Calculations on V2SbS (R3m) with MACE-MPA-0 (machine-learned potential) yield a unit cell volume (hexagonal axes, Z = 3) of 199.8 Å³.
Calculations on Y3Zn2Si4 (C2/m) with r2SCAN+D3(BJ) yield a volume of the unit cell (18 atoms) of 338.7 Å³ and a volume per atom of 18.82 Å³.
Calculations on Gd2CuPtAl8Ge4 (C2/m) with DFT-PBEsol yield a cell volume V of 607.5 Å³ and a number of atoms in the cell of 32.
With DFT-PBEsol, we obtain for Fe2Co5Ga (P4/mmm) a volume of the unit cell (Z = 1) of 87.68 Å³.
With DFT-PBEsol, we obtain for Rh3Al2In (P4/mmm) a conventional cell volume of 85.09 Å³, a number of formula units Z of 1 and a volume per atom of 14.18 Å³.
With r2SCAN+rVV10, we obtain for BaSrSb (I4/mmm) a volume of the unit cell of 484.1 Å³ and a number of formula units Z of 4.
With DFT-PBEsol, we obtain for Sr2AlNbO6 (P4/mmm) a unit cell volume (10 atoms) of 119.5 Å³ and a volume per atom of 11.95 Å³.
Calculations on W5TaNi2 (P-4m2) with DFT-PBEsol yield a cell volume V of 117.4 Å³ and a number of atoms in the cell of 8.
With PBE+D3(BJ), we obtain for SbPN2Cl4 (Cm) a unit cell volume of 394.6 Å³ and a number of formula units Z of 2.
With DFT-PBEsol, we obtain for TiS2 (Fm-3m) a unit cell volume of 206.8 Å³ and a number of formula units Z of 4.
Calculations on Zr2C3 (Cmcm) with r2SCAN+rVV10 yield a volume of the conventional unit cell (Z = 4) of 234.4 Å³.
Calculations on Ca2Pd2Sn (Immm) with DFT-PBEsol yield a conventional cell volume (Z = 2) of 222.8 Å³.
Calculations on La2TeO6 (R-3) with MACE-MPA-0 (machine-learned potential) yield a unit-cell volume (hexagonal axes) of 405.9 Å³ and a number of atoms in the cell of 27.
With DFT-PBE, we obtain for KScSn2O6 (Amm2) a conventional cell volume (20 atoms) of 276.3 Å³.
With DFT-r2SCAN, we obtain for ZnMnZrS4 (Imma) a unit-cell volume (28 atoms) of 572.0 Å³.
Calculations on In3AlP3Bi (Cm) with HISS yield a unit-cell volume of 421.4 Å³ and a number of atoms in the cell of 16.
With HSE03+SOC, we obtain for Zr2GeN (P6_3/mmc) a conventional cell volume of 125.5 Å³ and a number of formula units Z of 2.
With PBE+D3(BJ), we obtain for cubic LaAlO3 (Pm-3m) a unit cell volume (Z = 1) of 54.01 Å³.
Calculations on C5H13KN2O9P2 (P-1) with r2SCAN+rVV10 yield a unit cell volume of 600.3 Å³ and a number of formula units Z of 2.
Calculations on RbScO2 (P4/nmm) with r2SCAN-L yield a conventional cell volume (8 atoms) of 139.8 Å³.
Calculations on Zn2Hg6SeSTe6 (R3m) with DFT-PBEsol yield a conventional cell volume (hexagonal axes, 48 atoms) of 1483 Å³.
Calculations on GaAlSb2 (R3m) with r2SCAN+rVV10 yield a unit cell volume (hexagonal axes) of 346.0 Å³ and a number of atoms in the cell of 12.
Calculations on MgBe2P2 (P-3m1) with LAK yield a unit cell volume of 71.25 Å³, a number of atoms in the cell of 5 and a volume per atom of 14.25 Å³.
With DFT-PBEsol, we obtain for BaPd2CSe (P4mm) a unit cell volume (Z = 1) of 94.14 Å³.